DFT results

Compound  Space group  System  Method  Calculated energy gap of the paramagnetic state from dynamical mean-field theory [eV]  DMFT long-time local moment along one axis in the paramagnetic state, maximum over sites [Bohr magnetons]  Largest DMFT instantaneous on-site magnetic moment (z component) [Bohr magnetons]
FeRu(BO3)2  R-3, #148  double counting: following, kelvin: 600  PBEsol+DMFT at 600 K, paramagnetic  1.2  4.80  4.78